| Formula | Symmetry | Theory | Magnetisation [T] |
|---|---|---|---|
| Cu1 F6 U1 | #2 | r²SCAN+U | 0.096 |